Calculated properties

* chalcopyrite ZnGeAs2: r2SCAN with spin–orbit coupling (remark: The undoped crystal's own electrons and holes change the coefficient by 10 μV/K or more up to 10¹⁹ per cm³ at 900 K, and the second set's often at heavier doping and lower temperature too. Those values hang on the gap, and on giving electrons and holes the same relaxation time. r2SCAN usually makes a gap too narrow. HSE06 gives these bands a gap of 0.96 eV) σ/τ at zero doping and T = 300 K 2.4e-05 ×10¹⁸ per Ω m s, σ/τ at zero doping and T = 600 K 0.013 ×10¹⁸ per Ω m s, σ/τ at zero doping and T = 900 K 0.15 ×10¹⁸ per Ω m s
* Ca3Mg2Cu2As4 (P-3m1): HSE06 with spin–orbit coupling σ_aa/τ at zero doping and T = 600 K 0.0025 ×10¹⁸ per Ω m s, σ_aa/τ at zero doping and T = 900 K 0.073 ×10¹⁸ per Ω m s, conductivity-to-relaxation-time ratio (undoped, c direction, 600 K) 0.00022 ×10¹⁸ per Ω m s, conductivity-to-relaxation-time ratio (undoped, c direction, 900 K) 0.0062 ×10¹⁸ per Ω m s